DFT results

formula & symmetry & system & theory & remark & result \\
\hline
GaIn$_2$BiS$_6$ & P2$_1$/m & In$_\text{Ga}$ defect, in the growth that favours it most & r2SCAN+rVV10 with HSE06 band edges & further charges may be stable & formation energy E$_f$ of the defect with charge 0 for a Fermi level at the top of the valence band 0.04 eV \\
ordered Mg$_{0.2}$Cd$_{0.8}$Te & I-4m2 & Li$_\text{Mg}$ defect, in the growth that favours it most & r2SCAN+rVV10 with HSE06 band edges & - & formation energy E$_f$ of the defect with charge +1 for a Fermi level at the top of the valence band 1.28 eV; formation energy E$_f$ of the defect with charge 0 for a Fermi level at the top of the valence band 1.07 eV; formation energy E$_f$ of the defect with charge -1 for a Fermi level at the top of the valence band 1.15 eV \\
GaCdPS & R3m & V$_\text{Cd}$ defect, in the growth that favours it most & r2SCAN with HSE06 band edges & further charges may be stable & formation energy E$_f$ of the defect with charge +4 for a Fermi level at the top of the valence band 3.12 eV; formation energy E$_f$ of the defect with charge +3 for a Fermi level at the top of the valence band 2.78 eV; formation energy E$_f$ of the defect with charge +2 for a Fermi level at the top of the valence band 2.36 eV; formation energy E$_f$ of the defect with charge +1 for a Fermi level at the top of the valence band 2.33 eV; formation energy E$_f$ of the defect with charge 0 for a Fermi level at the top of the valence band 2.59 eV; formation energy E$_f$ of the defect with charge -1 for a Fermi level at the top of the valence band 2.68 eV \\
Li$_2$Mg$_2$S$_3$O$_{12}$ & Pbcn & F$_\text{O}$ defect, site 8d at 0.06 0.45 0.64, in the growth that favours it most & r2SCAN with HSE06 band edges & - & formation energy E$_f$ of the defect with charge +1 for a Fermi level at the top of the valence band -1.45 eV; formation energy E$_f$ of the defect with charge 0 for a Fermi level at the top of the valence band 1.11 eV; formation energy E$_f$ of the defect with charge -1 for a Fermi level at the top of the valence band 4.99 eV \\
SrRa$_2$Se$_3$ & P-3m1 & Ra$_\text{Sr}$ defect, in the growth that favours it most & r2SCAN+rVV10 with HSE06 band edges & - & formation energy E$_f$ of the defect with charge +2 for a Fermi level at the top of the valence band 0.89 eV; formation energy E$_f$ of the defect with charge 0 for a Fermi level at the top of the valence band 0.04 eV \\
V$_2$MgAg$_2$BaO$_8$ & P-3 & Vac$_\text{Ba}$ defect, in equilibrium with the phases into which the crystal would decompose & r2SCAN with HSE06 band edges & further charges may be stable & formation energy E$_f$ of the defect with charge -1 for a Fermi level at the top of the valence band 3.20 eV; formation energy E$_f$ of the defect with charge -2 for a Fermi level at the top of the valence band 4.33 eV \\
defect chalcopyrite ZnGa2S4 & I-4 & Zn vacancy, in the growth that favours it most & r2SCAN with HSE06 band edges & further charges may be stable & formation energy E$_f$ of the defect with charge +4 for a Fermi level at the top of the valence band 0.68 eV; formation energy E$_f$ of the defect with charge +2 for a Fermi level at the top of the valence band 1.10 eV; formation energy E$_f$ of the defect with charge -1 for a Fermi level at the top of the valence band 3.06 eV; formation energy E$_f$ of the defect with charge -2 for a Fermi level at the top of the valence band 4.49 eV \\
La$_3$Ba$_4$F$_{17}$ & P1 & O$_\text{F}$ defect, site 1a at 0.06 0.29 0.96, in the growth that favours it most & r2SCAN with HSE06 band edges & - & formation energy E$_f$ of the defect with charge 0 for a Fermi level at the top of the valence band 1.66 eV; formation energy E$_f$ of the defect with charge -1 for a Fermi level at the top of the valence band 4.71 eV \\
CaGeO3 perovskite & Pnma & Li on Ca's site, in the growth that favours it most & r2SCAN with HSE06 band edges & - & formation energy E$_f$ of the defect with charge +1 for a Fermi level at the top of the valence band 1.98 eV; formation energy E$_f$ of the defect with charge 0 for a Fermi level at the top of the valence band 2.21 eV; formation energy E$_f$ of the defect with charge -1 for a Fermi level at the top of the valence band 3.12 eV \\
Sb4(P2Se6)3 & P21/c & interstitial H, in the growth that favours it most & r2SCAN+rVV10 with HSE06 band edges & - & formation energy E$_f$ of the defect with charge +1 for a Fermi level at the top of the valence band 0.10 eV; formation energy E$_f$ of the defect with charge -1 for a Fermi level at the top of the valence band 2.63 eV \\
2H-molybdenum diselenide & P6$_3$/mmc & Re$_\text{Mo}$ defect, in the growth that favours it most & r2SCAN+rVV10 with HSE06 band edges & The perfect crystal gains by a distortion that a defect or a carrier set off in another calculation, so it is probably unstable at 0 K, and these numbers are for the undistorted form & formation energy E$_f$ of the defect with charge +1 for a Fermi level at the top of the valence band -0.03 eV; formation energy E$_f$ of the defect with charge 0 for a Fermi level at the top of the valence band 0.94 eV; formation energy E$_f$ of the defect with charge -1 for a Fermi level at the top of the valence band 2.32 eV \\
ordered Mg$_{0.75}$Zn$_{0.25}$Se & P-43m & V$_\text{Se}$ defect, in the growth that favours it most & r2SCAN+rVV10 with HSE06 band edges & further charges may be stable & formation energy E$_f$ of the defect with charge +2 for a Fermi level at the top of the valence band -0.83 eV; formation energy E$_f$ of the defect with charge +1 for a Fermi level at the top of the valence band 0.97 eV; formation energy E$_f$ of the defect with charge 0 for a Fermi level at the top of the valence band 2.71 eV; formation energy E$_f$ of the defect with charge -1 for a Fermi level at the top of the valence band 5.89 eV; formation energy E$_f$ of the defect with charge -2 for a Fermi level at the top of the valence band 9.50 eV \\